Simulation summary

Q: What does MACE-MPA-0 (machine-learned potential) give for MnFeNi (P3m1)?
A: The cell volume V is 33.39 Å³ and the number of atoms in the cell is 3.